{"compound": "Cd₄O₂SeS", "space_group": "I4̄", "method": "MACE-MPA-0 (machine-learned potential)", "volume of the unit cell [Å³]": 345.2, "number of atoms in the cell": 16, "volume per atom [Å³]": 21.58}
{"compound": "ScTiMo₂C₄", "space_group": "P3̄m1", "method": "r2SCAN", "volume of the unit cell (8 atoms) [Å³]": 84.48}